At the PBEsol+DMFT level, CoGa2 [P4/mmm] (-1% biaxial strain in the (110) plane) shows a Sommerfeld constant of 4.668 mJ/(mol K²).
At the PBEsol+DMFT level, Fe3CuN [Pm-3m] shows a Sommerfeld constant of 214.95 mJ/(mol K²).